First-principles data

| Formula | Space group | Theory | N(E$_F$) with SOC [per eV per atom] |
|---|---|---|---|
| BiSbTe$_2$ | P3m1 | r2SCAN+rVV10 | 0.05 |
| Ca$_3$PtIn$_3$Si$_2$ | P-62m | r²SCAN | 0.26 |